MgZn2O3 (Imm2) | r2SCAN, for one domain at 0 K | size of the longitudinal piezoelectric coefficient d along c: 0.0 pC/N